Simulation summary

formula	space group	case	functional	calculated band gap [eV]
AlTeO3F	P2_1/c	-	HSE06	5.48
BiLiS2	R-3m	(0001)-plane biaxial strain: -0.75%	r2SCAN	1.81
PbMg2Se2Te	Immm	-	PBE0	1.68
CuCeBaS4	P2_1/m	-	HSE06	0.00
SrMn3(BO3)4	C2	-	r2SCAN+U	0.08
ordered RuSn0.5Si0.5	P4/mmm	-	r2SCAN	0.00
La5PTe4	I4/mmm	-	HSE06	0.00
GaKBr6	P1	ε = -3% along [001], all other strain components zero	HSE06	3.32
Co3MoCr2Ta6	Immm	-	HSE06	0.00
Nb6C	P-31m	-	HSE06	0.00
Li2PuPd2P2	R-3m	-	HSE06	0.00
ThKRbCl6	P-31c	-	r2SCAN+rVV10	5.30
Hg2Ba13Te13	I4/mmm	-	HSE06	1.66
Cd5Se4S	I-4	-	HSE06	1.63
HCdOF	Pnma	-	PBEsol	1.85
NbAl3O7	Cmcm	-	PBEsol	1.18